DFT results

MgMnNi4 (space group F-43m) by r2SCAN -> reflectance (450 nm) 55 %, reflectance (550 nm) 59 %, reflectance (633 nm) 64 %, reflectance (650 nm) 65 %
Co4Rh (space group I4/m), double counting: fixed, bands: pbesol, kelvin: 600 by PBEsol+DMFT at 600 K with a fixed double counting -> magnetic ions' share of the states at the poorer edge of the gap by DMFT, taken as 0 if there is no gap or a wide band sets it 0.00 %